DFT results

When monoclinic Na₃Tl₂InO₆ (C2/m, monoclinic) is calculated with r²SCAN shifted to the HSE06 gap, the refractive index at 589 nm normal to the ab plane is 2.07, the refractive index along the a axis at 589 nm is 2.19 and the refractive index n_b at 589 nm is 2.19. We ran r²SCAN with spin–orbit coupling on rhombohedral FeCoIr₃ (R3m, rhombohedral) and found that its MCA constant is 8.11 MJ/m³, its magnetocrystalline energy is 1.7 meV per magnetic atom and its spin-only magnetisation is 0.15 T. We ran r²SCAN with HSE06 band edges on a Sr_Y center in monoclinic Sr₆Y₂Al₄O₁₅ (C2, monoclinic) (remark: further charges may be stable) and found that its charge-state transition level (0/−1) referenced to the VBM is 1.32 eV and its charge-state transition level (0/−1) under the CBM is 4.40 eV. When monoclinic Y₂CoSn₂ (C2/m, monoclinic) is calculated with r²SCAN, the plasma energy ħω_p is 1.76 eV, the root mean square (RMS) electron velocity on the Fermi surface is 2.58 ×10⁵ m/s, the bulk resistivity × electron mean free path is 43.7 ×10⁻¹⁶ Ω m², the lowest free-carrier plasma energy is 1.53 eV, the largest principal plasma frequency is 2.08 eV and the product of resistivity and electron mean free path along the most favourable axis is 31.9 ×10⁻¹⁶ Ω m². We ran r²SCAN on Y2Ni7 (R-3m) and found that its plasma energy ħω_p is 2.85 eV, its root mean square (RMS) electron velocity on the Fermi surface is 2.38 ×10⁵ m/s, its bulk resistivity × electron mean free path is 16.1 ×10⁻¹⁶ Ω m², its lowest free-carrier plasma energy is 2.31 eV, its largest principal plasma frequency is 3.09 eV and its product of resistivity and electron mean free path along the most favourable axis is 14.0 ×10⁻¹⁶ Ω m². When orthorhombic CaMn₄P₂ (Cmmm, orthorhombic) is calculated with r²SCAN, the compression modulus is 69 GPa. When a V_Ge center in orthorhombic GeAsS (Pnna, orthorhombic) (site 4c at 0.25 0 0.24) is calculated with HSE (remark: further charges may be stable), the charge-state transition level (+2/0) referenced to the VBM is 0.54 eV, the charge-state transition level (+2/0) under the CBM is 2.04 eV, the charge-state transition level (0/−1) referenced to the VBM is 0.98 eV, the charge-state transition level (0/−1) under the CBM is 1.61 eV, the charge-state transition level (−1/−2) referenced to the VBM is 1.95 eV and the charge-state transition level (−1/−2) under the CBM is 0.64 eV. We ran r²SCAN+rVV10 on Ga2Te5 (Cmc21) and found that its root-mean-square displacement of Ga along one axis at 298 K is 0.133 Å and its root-mean-square displacement of Te along one axis at 298 K is 0.128 Å. When a Li_Mg center in LiNbO3-type magnesium metastannate is calculated with HSE (remark: further charges may be stable), the charge-state transition level (0/−1) referenced to the VBM is 0.94 eV and the charge-state transition level (0/−1) under the CBM is 3.20 eV. We ran r²SCAN on Ag3HfF7 (Cm) and found that its m_e* at 4° from the (100) plane normal is 0.56 m0, its electron effective mass along the b axis is 0.70 m0 and its electron effective mass m_e* at 4° from c is 0.78 m0. We ran r²SCAN on rhombohedral Mg₃Au₂Al₇ (R-3m, rhombohedral) and found that its number of electrons in occupied 5d states per Au atom is 9.6, its occupied Au 5d band center relative to the Fermi level is -6.00 eV, its number of electrons in occupied 3p states per Al atom is 2.6 and its occupied Al 3p band center relative to the Fermi level is -3.99 eV. We ran r²SCAN on hexagonal AuVS₂ (P6₃/mmc, hexagonal) and found that its compression modulus is 85 GPa. When tetragonal KCuI₂ (I-42d, tetragonal) is calculated with GGA-PBEsol (remark: doubtful: it relaxed to a cell whose proportions differ from the given one's by over 8%), the electron effective mass m* is 0.24 m0. We ran r²SCAN on trigonal Mg₂ZnF₆ (P-3m1, trigonal) and found that its V_zz(Mg) is 0.97 ×10²¹ V/m², its EFG asymmetry parameter η at the Mg site is 0.15, its Mg quadrupolar coupling magnitude is 4.67 MHz and its maximum magnesium nuclear quadrupole resonance (NQR) frequency is 1.39 MHz. When CaZnGa3 (I4mm) is calculated with r²SCAN, the Ca-3d N(E_F) per eV per Ca atom is 0.18, the Zn-3d N(E_F) per eV per Zn atom is 0.008, the Ga-4s N(E_F) per eV per Ga atom is 0.039 and the Ga-4p N(E_F) per eV per Ga atom is 0.18. We ran r²SCAN with spin–orbit coupling on negative charge carriers (e⁻) in rhombohedral ordered Bi₂Te₁.₅Se₁.₅ (R3m, rhombohedral) (remark: The undoped crystal's own electrons and holes change the coefficient by 10 μV/K or more up to 10¹⁹ per cm³ at 300 K, up to 10¹⁹ at 600 K and up to 10²⁰ at 900 K, and the second set's often at heavier doping and lower temperature too. Those values, of which some even have their sign reversed, hang on the gap, and on giving electrons and holes the same relaxation time. r2SCAN usually makes a gap too narrow. HSE06 gives these bands a gap of 0.17 eV) and found that its thermoelectric power at 300 K and a carrier density of 1e+19 cm⁻³ is -185 μV K⁻¹ and its thermoelectric power at 300 K and a carrier density of 1e+20 cm⁻³ is -50 μV K⁻¹.